Simulation summary

* Sr3UN4 (space group P2/c): DFT (r2SCAN) C46 -14.7 GPa
* ZrTaW4 (space group F-43m): DFT (r2SCAN) C11 362 GPa, C12 190 GPa, C44 115 GPa
* Hf4MoS (space group C2/m): DFT (r2SCAN) C46 -0.8 GPa
* KAlAs2O7 (space group P-1): DFT (r2SCAN) C45 -4.6 GPa, C46 -2.1 GPa, C56 -0.1 GPa